{"formula": "LaTaON2", "sg": "Fmmm", "xc": "r2SCAN meta-GGA", "remark": "has imaginary modes", "minimum phonon frequency (negative if imaginary) [1/cm]": -206, "maximum phonon frequency [1/cm]": 920}
{"formula": "Mg₂Pd₅Bi", "sg": "Pbam", "xc": "r2SCAN meta-GGA", "plasma frequency [eV]": 3.54, "root mean square (RMS) electron velocity on the Fermi surface [×10⁵ m/s]": 4.44, "ρ_0λ product [×10⁻¹⁶ Ω m²]": 19.1, "smallest intraband plasma frequency [eV]": 3.12, "maximum Drude plasma frequency [eV]": 3.87, "resistivity–mean free path product along the best axis [×10⁻¹⁶ Ω m²]": 16.3}
{"formula": "Ca₂GeSe₃", "sg": "Immm", "xc": "r2SCAN+rVV10", "energy above hull (E_hull) [meV atom⁻¹]": 68, "cohesion energy [eV per atom]": 4.34, "crystal density [g/cm³]": 4.36}
{"formula": "CuCo₂Fe₃(PO₄)₆", "sg": "R3", "xc": "r2SCAN+U", "magnetisation μ_0M [T]": 0.083}
{"formula": "C₁₀H₆N₂O₄", "sg": "P1̄", "case": "S_O, 2i site at (0.29, 0.43, 0.92)", "xc": "DD-RSH-CAM", "(+/0) thermodynamic transition level above the valence band edge [eV]": 0.60, "(+/0) thermodynamic transition level below the conduction band edge [eV]": 3.47, "(0/−) thermodynamic transition level above the valence band edge [eV]": 3.42, "(0/−) thermodynamic transition level below the conduction band edge [eV]": 0.65}
{"formula": "Ag₄Te", "sg": "I4/m", "xc": "r2SCAN meta-GGA", "N_4d(E_F) of Ag in states/(eV·Ag atom)": 0.017, "N_5s(E_F) of Te in states/(eV·Te atom)": 0.018, "N_5p(E_F) of Te in states/(eV·Te atom)": 0.16}
{"formula": "La₂Al₂Se(101̄1) surface", "sg": "R3̄m", "case": "thickness t = 14.9 Å", "xc": "r2SCAN+D4", "WF [eV]": 2.67}
{"formula": "Ba₅Au₄In", "sg": "P4/mmm", "xc": "r2SCAN meta-GGA", "density of states at the Fermi energy [per eV per atom]": 0.79}
{"formula": "Ba₃ZnPtO₆", "sg": "R3̄c", "case": "N_O", "xc": "r2SCAN with HSE06 band edges", "(0/−) thermodynamic transition level above the valence band edge [eV]": 1.88, "(0/−) thermodynamic transition level below the conduction band edge [eV]": 2.43}
{"formula": "Y₂ScCrS₆(010) surface", "sg": "P2₁/c", "case": "top layer S, then S and Y", "xc": "r2SCAN meta-GGA", "filled surface-state level above E_v [eV]": 0.15, "energy of the lowest unoccupied surface state below the CBM [eV]": 0.24, "mean tensile surface stress (τ_11 + τ_22)/2 [N/m]": 0.6}
{"formula": "C4H12Br4CuN2", "sg": "C2/c", "xc": "r2SCAN+rVV10", "valence-band separation E_v1 − E_v2 within the VBM spin channel [eV]": 0.01}
{"formula": "K4Au2IBr", "sg": "P2/m", "xc": "r2SCAN+rVV10 shifted to the HSE06 gap", "direct absorption onset at α = 1 μm⁻¹ [eV]": 3.28, "computed onset–gap separation (E_onset − E_gap) [eV]": 0.11, "direct absorption onset at α = 10 μm⁻¹ [eV]": 3.48, "α at 589 nm (direct transitions only) [per μm]": 0.00, "η_max of an ideal 0.5 μm thick solar cell (direct transitions only) [%]": 2.5}
{"formula": "Ca₂Ru₂SnSi", "sg": "P4mm", "xc": "r2SCAN meta-GGA", "compression modulus [GPa]": 64}
{"formula": "Zn₁₂Sn", "sg": "I4/mmm", "xc": "r2SCAN meta-GGA", "remark": "metallic, and in good metals electrons carry most of the heat", "K/G": 2.50, "longitudinal sound velocity [km/s]": 4.08, "transverse wave speed c_T [km/s]": 2.08, "mean sound velocity v_m [km/s]": 2.33, "θ_D [K]": 278, "minimum phonon thermal conductivity [W/mK]": 0.73}
{"formula": "MgCd", "sg": "Pmma", "xc": "r2SCAN meta-GGA", "shear modulus [GPa]": 28, "E-modulus [GPa]": 70}
{"formula": "Cu₂MgGeS₂Te₂", "sg": "Fmm2", "xc": "HISS", "mean atomic volume [Å³ per atom]": 23.5}
{"formula": "MgIn₁₂Ga₆", "sg": "R3̄", "xc": "r2SCAN meta-GGA", "plasma frequency [eV]": 5.27, "root mean square (RMS) electron velocity on the Fermi surface [×10⁵ m/s]": 7.62, "ρ_0λ product [×10⁻¹⁶ Ω m²]": 14.5, "smallest intraband plasma frequency [eV]": 5.11, "maximum Drude plasma frequency [eV]": 5.57, "resistivity–mean free path product along the best axis [×10⁻¹⁶ Ω m²]": 13.0}
{"formula": "double perovskite Sr₂CrTaO₆(110) surface", "case": "top layer a half-occupied layer of O, then Sr₂CrTaO₂", "xc": "r2SCAN+U", "filled surface-state level above E_v [eV]": 0.55, "mean tensile surface stress (τ_11 + τ_22)/2 [N/m]": 0.7}
{"formula": "Cs₂K₂HgBi₂", "sg": "R3̄m", "xc": "r2SCAN+rVV10", "V_zz(Cs) [×10²¹ V/m²]": 8.21, "Cs quadrupolar asymmetry parameter η_Q": 0.00, "absolute value of the nuclear quadrupole coupling constant of cesium [MHz]": 0.681, "maximum cesium nuclear quadrupole resonance (NQR) frequency [MHz]": 0.146, "V_zz(K) [×10²¹ V/m²]": 0.83, "K quadrupolar asymmetry parameter η_Q": 0.00}
{"formula": "Co(AsF₃)₂(AsF₆)₂", "sg": "P2₁/c", "xc": "r2SCAN+U+rVV10", "mean atomic volume [Å³ per atom]": 13.4}
{"formula": "Hf₂TiNi₄Si₄", "sg": "Immm", "xc": "r2SCAN meta-GGA", "average atomic basin volume of hafnium from Bader analysis [Å³]": 12.6, "average atomic basin volume of titanium from Bader analysis [Å³]": 10.9, "average atomic basin volume of nickel from Bader analysis [Å³]": 12.8, "average atomic basin volume of silicon from Bader analysis [Å³]": 15.5}
{"formula": "HfIrGe", "sg": "Pnma", "case": "(100) surface, 9.7 Å film", "xc": "DFT (PBEsol)", "surface energy per unit area [J m-2]": 2.21}
{"formula": "Ti₆MoFe", "sg": "Pm3̄", "xc": "MACE-MPA-0 (machine-learned potential)", "formation enthalpy [eV per atom]": -0.02}
{"formula": "AlN", "sg": "Fm-3m", "case": "at 600 K", "xc": "r2SCAN meta-GGA", "heat-carrier mean free path (median) [nm]": 19, "median v_g (heat carriers) [km/s]": 7.8, "median lifetime of heat-carrying phonons [ps]": 2.1}